Calculations on BaAg2Sn2 intermetallic (space group I4/mmm, no. 139) (+1.5% biaxial strain in the (100) plane, other dimensions held) with DFT (PBEsol) yield a density of states N(E) averaged over approximately EF ± 0.2 eV of 0.374 states/eV per atom, an energy relative to the unstrained structure of 4.982 meV per atom and a ⟨σ∥⟩ (tension positive) of 1.965 GPa.